First-principles data

compound & space group & theory & net moment [μB per atom] \\
\hline
orthorhombic Cs₂PdI₂Br₄ & Cmmm & HSEsol & 0.00 \\
Ruddlesden–Popper Li$_2$SrNb$_2$O$_7$ & Cmcm, #63 & DFT-HSE06 & 0.00 \\
ferric arsenate (FeAsO$_4$) & P$\bar{1}$, #2 & r2SCAN+U & 0.00 \\
LiScNiGe & F$\bar{4}$3m, #216 & DFT-PBE & 0.00 \\
In$_3$I$_2$Br & Cmcm, #63 & DFT-r2SCAN & 0.00 \\
PaFe$_2$Si$_2$ & I4/mmm, #139 & DFT-PBE & 0.00 \\
Tl$_4$Ba$_3$O$_5$ & R3m, #160 & r2SCAN+rVV10 & 0.00 \\
Ga$_4$B$_9$N$_9$Se$_4$ & P3m1, #156 & r2SCAN+rVV10 & 0.00 \\